compound, space group, functional, volume per atom [Å^3/atom]
V₂BrCl₃, "C2/m, No. 12", r²SCAN+U+rVV10, 22.9